First-principles data

According to r2SCAN meta-GGA, monoclinic Y6IrSe3S2 (#12) has a product of resistivity and electron mean free path along the least favourable axis of 41.5 ×10⁻¹⁶ Ω m².
At the r²SCAN + spin-orbit coupling level, electrons in MoTe4Br (P-1) (remark: The undoped crystal's own electrons and holes change the coefficient by 10 μV/K or more up to 10¹⁸ per cm³ at 900 K, and the second set's often at heavier doping and lower temperature too. Those values hang on the gap, and on giving electrons and holes the same relaxation time. r2SCAN usually makes a gap too narrow. HSE06 gives these bands a gap of 1.29 eV) shows a thermoelectric power at 900 K and a carrier density of 1e+18 cm⁻³ of -471 μV K⁻¹, a thermoelectric power at 900 K and a carrier density of 1e+19 cm⁻³ of -482 μV K⁻¹, a thermoelectric power at 900 K and a carrier density of 1e+20 cm⁻³ of -292 μV K⁻¹ and a thermoelectric power at 900 K and a carrier density of 1e+21 cm⁻³ of -106 μV K⁻¹.